Computed values

[r²SCAN] Sc₄As₃Te [P6₃/mmc]: E above hull = 1 meV atom⁻¹, cohesive energy (E_coh) = 4.95 eV per atom, D(E_F) = 0.23 per eV per atom, bare linear specific-heat coefficient γ_b = 4.40 mJ/(mol K²), volumetric mass density = 5.10 g/cm^3, formation energy with SOC = -1.577 eV per atom
[r²SCAN] VAu2 [Immm]: vibrational entropy S_vib at T = 50 K = 17.7 J/(mol K), vibrational entropy S_vib at T = 100 K = 48.0 J/(mol K), vibrational entropy S_vib at T = 200 K = 91.5 J/(mol K), vibrational entropy S_vib at T = 298 K = 119.7 J/(mol K), vibrational entropy S_vib at T = 600 K = 171.0 J/(mol K), vibrational entropy S_vib at T = 1000 K = 209.1 J/(mol K)
[r²SCAN] SnZnCe [P6₃/mmc]: E above hull = 0.0 meV atom⁻¹, cohesive energy (E_coh) = 3.60 eV per atom, D(E_F) = 0.12 per eV per atom, bare linear specific-heat coefficient γ_b = 0.84 mJ/(mol K²), volumetric mass density = 7.03 g/cm^3, formation energy with SOC = -0.693 eV per atom
[r2SCAN, harmonic, at constant volume] Hg2Ta2O7 [Fd-3m]: harmonic heat capacity C_V at 298 K (r2SCAN) = 222 J/(mol K)